{"compound": "TaPt5", "space_group": "P4/mmm", "method": "DFT (PBEsol)", "conventional cell volume (6 atoms) [Å³]": 92.14}
{"compound": "monoclinic Mg4NiPd7Zr4", "space_group": "Cm", "method": "r2SCAN meta-GGA", "conventional cell volume [Å³]": 562.5, "number of formula units Z": 2, "volume per atom [Å³]": 17.58}
{"compound": "orthorhombic AuNi2Sn", "space_group": "Ama2", "method": "DFT (PBEsol)", "conventional cell volume [Å³]": 231.5, "number of atoms in the cell": 16}
{"compound": "orthorhombic Co4Cu4TaTi3", "space_group": "Pmm2", "method": "EAM (force field)", "conventional cell volume (12 atoms) [Å³]": 158.6, "volume per atom [Å³]": 13.22}
{"compound": "monoclinic Hf2O8TiZr", "space_group": "C2/m", "method": "HSE06 hybrid DFT", "conventional cell volume [Å³]": 286.3, "number of formula units Z": 2}
{"compound": "rhombohedral Fe8Mn", "space_group": "R-3", "method": "r2SCAN meta-GGA", "conventional cell volume (hexagonal axes) [Å³]": 326.7, "number of atoms in the cell": 27, "volume per atom [Å³]": 12.10}
{"compound": "GeO2", "space_group": "Pbca", "method": "DFT (PBEsol)", "conventional cell volume [Å³]": 235.1, "number of formula units Z": 8}
{"compound": "cubic Ag3Cd", "space_group": "Pm-3m", "method": "optPBE-vdW", "conventional cell volume [Å³]": 75.21, "number of atoms in the cell": 4}
{"compound": "tetragonal CZTSe", "space_group": "I-42m", "method": "DFT-LDA", "conventional cell volume [Å³]": 361.8, "number of formula units Z": 2}
{"compound": "orthorhombic AgMg4Y", "space_group": "Pmma", "method": "PET-MAD-S 1.6 (machine-learned potential)", "conventional cell volume [Å³]": 279.0, "number of atoms in the cell": 12}
{"compound": "monoclinic Ge5OSe4", "space_group": "P21/c", "method": "r2SCAN meta-GGA", "conventional cell volume [Å³]": 1851, "number of atoms in the cell": 80}
{"compound": "rhombohedral BiBr6Li2Rb", "space_group": "R-3", "method": "SCAN+rVV10", "conventional cell volume (hexagonal axes) [Å³]": 1017, "number of formula units Z": 3}
{"compound": "rhombohedral AlInO3", "space_group": "R3c", "method": "r2SCAN meta-GGA", "conventional cell volume (hexagonal axes) [Å³]": 305.3, "number of atoms in the cell": 30}
{"compound": "monoclinic mercurous sulfate", "space_group": "P2/c", "method": "r2SCAN meta-GGA", "conventional cell volume (Z = 2) [Å³]": 236.7, "volume per atom [Å³]": 16.91}
{"compound": "tetragonal Ag2MoPt4Ti", "space_group": "P-4m2", "method": "DFT (PBEsol)", "conventional cell volume (Z = 1) [Å³]": 123.3, "volume per atom [Å³]": 15.41}
{"compound": "orthorhombic B4Mn3", "space_group": "Immm", "method": "DFT (PBEsol)", "conventional cell volume [Å³]": 108.8, "number of atoms in the cell": 14}